Simulation summary

Hf₂N₆TaTi₃ (C2/m) by r²SCAN → rigidity modulus 168 GPa, Young's modulus 421 GPa, Poisson's ratio 0.25, density 10.2 g/cc, B 285 GPa, elastic anisotropy (universal index) 0.28